DFT results

[r²SCAN] KNaCd3O4 (Cm): Bader volume averaged over K sites = 20.3 Å^3, Bader volume averaged over Na sites = 8.6 Å^3, Bader volume averaged over Cd sites = 18.4 Å^3, Bader volume averaged over O sites = 16.6 Å^3
[r²SCAN] Ba2PdSn6 (P-3m1): Bader volume averaged over Ba sites = 28.1 Å^3, Bader volume averaged over Pd sites = 22.8 Å^3, Bader volume averaged over Sn sites = 30.6 Å^3
[r²SCAN] Ba2Hg3Pd7O14 (C2/m, #12): Bader volume averaged over Ba sites = 23.5 Å^3, Bader volume averaged over Hg sites = 19.9 Å^3, Bader volume averaged over Pd sites = 13.1 Å^3, Bader volume averaged over O sites = 11.9 Å^3
[r²SCAN+rVV10] K3Bi2PuTe6 (C2/m, #12): Bader volume averaged over K sites = 22.6 Å^3, Bader volume averaged over Bi sites = 26.6 Å^3, Bader volume averaged over Pu sites = 23.8 Å^3, Bader volume averaged over Te sites = 48.9 Å^3
[r²SCAN] ThHf2N4 (Cmcm, #63): Bader volume averaged over Th sites = 17.3 Å^3, Bader volume averaged over Hf sites = 10.6 Å^3, Bader volume averaged over N sites = 13.6 Å^3
[r²SCAN+U] SrCuIrO5 (C2/c, #15): Bader volume averaged over Sr sites = 16.2 Å^3, Bader volume averaged over Cu sites = 11.2 Å^3, Bader volume averaged over Ir sites = 10.6 Å^3, Bader volume averaged over O sites = 12.7 Å^3
[r²SCAN+rVV10] NiFeTe2 (P-4m2, #115): Bader volume averaged over Ni sites = 13.9 Å^3, Bader volume averaged over Fe sites = 12.5 Å^3, Bader volume averaged over Te sites = 31.8 Å^3
[r²SCAN+rVV10] CsLaMgTe3 (Cmcm, #63): Bader volume averaged over Cs sites = 40.9 Å^3, Bader volume averaged over La sites = 23.5 Å^3, Bader volume averaged over Mg sites = 7.4 Å^3, Bader volume averaged over Te sites = 55.6 Å^3
[r²SCAN+rVV10] BiHgSbS4 (C2/m): Bader volume averaged over Bi sites = 23.3 Å^3, Bader volume averaged over Hg sites = 23.6 Å^3, Bader volume averaged over Sb sites = 21.7 Å^3, Bader volume averaged over S sites = 26.9 Å^3
[r²SCAN] Li2Ce2Ge3 (Cmcm, #63): Bader volume averaged over Li sites = 3.5 Å^3, Bader volume averaged over Ce sites = 23.2 Å^3, Bader volume averaged over Ge sites = 31.1 Å^3
[r²SCAN] YCr2S4 (Imma, #74): Bader volume averaged over Y sites = 14.0 Å^3, Bader volume averaged over Cr sites = 10.7 Å^3, Bader volume averaged over S sites = 26.8 Å^3
[r²SCAN] Y3Rh4Ge13 (Pm-3n, #223): Bader volume averaged over Y sites = 14.8 Å^3, Bader volume averaged over Rh sites = 18.4 Å^3, Bader volume averaged over Ge sites = 18.6 Å^3
[r²SCAN+rVV10] LiNpI6 (P-31m, #162): Bader volume averaged over Li sites = 4.0 Å^3, Bader volume averaged over Np sites = 20.3 Å^3, Bader volume averaged over I sites = 48.3 Å^3
[r²SCAN+U] Ba2Cr7O14 (R-3m, #166): Bader volume averaged over Ba sites = 22.0 Å^3, Bader volume averaged over Cr sites = 7.7 Å^3, Bader volume averaged over O sites = 12.0 Å^3
[r²SCAN] Ag14ZnIn (Amm2, #38): Bader volume averaged over Ag sites = 17.5 Å^3, Bader volume averaged over Zn sites = 14.7 Å^3, Bader volume averaged over In sites = 18.1 Å^3
[r²SCAN+rVV10] NaGeCl3 (P2_1/c, #14): Bader volume averaged over Na sites = 9.3 Å^3, Bader volume averaged over Ge sites = 19.9 Å^3, Bader volume averaged over Cl sites = 33.7 Å^3
[r²SCAN+rVV10] Cs3SbO3 (P213): Bader volume averaged over Cs sites = 35.1 Å^3, Bader volume averaged over Sb sites = 28.5 Å^3, Bader volume averaged over O sites = 17.7 Å^3
[r²SCAN+rVV10] AcCl3 (P63/m): Bader volume averaged over Ac sites = 22.7 Å^3, Bader volume averaged over Cl sites = 29.0 Å^3
[r²SCAN] SrBiPtO6 (P312, #149): Bader volume averaged over Sr sites = 17.8 Å^3, Bader volume averaged over Bi sites = 13.7 Å^3, Bader volume averaged over Pt sites = 11.7 Å^3, Bader volume averaged over O sites = 15.4 Å^3
[r²SCAN] K2Al2As2O7 (P-3m1): Bader volume averaged over K sites = 19.1 Å^3, Bader volume averaged over Al sites = 3.6 Å^3, Bader volume averaged over As sites = 21.1 Å^3, Bader volume averaged over O sites = 17.6 Å^3
[r²SCAN] NaBa3BiO6 (R-3c, #167): Bader volume averaged over Na sites = 8.7 Å^3, Bader volume averaged over Ba sites = 24.3 Å^3, Bader volume averaged over Bi sites = 12.4 Å^3, Bader volume averaged over O sites = 16.0 Å^3
[r²SCAN] BaCuMg2Se4 (Cmcm, #63): Bader volume averaged over Ba sites = 26.4 Å^3, Bader volume averaged over Cu sites = 13.4 Å^3, Bader volume averaged over Mg sites = 6.4 Å^3, Bader volume averaged over Se sites = 34.2 Å^3
[r²SCAN] Sr4Rh3Zn (Pmm2, #25): Bader volume averaged over Sr sites = 22.3 Å^3, Bader volume averaged over Rh sites = 34.7 Å^3, Bader volume averaged over Zn sites = 29.9 Å^3
[r²SCAN] La2TaPt3Si4 (P-4m2): Bader volume averaged over La sites = 20.3 Å^3, Bader volume averaged over Ta sites = 16.7 Å^3, Bader volume averaged over Pt sites = 24.2 Å^3, Bader volume averaged over Si sites = 14.4 Å^3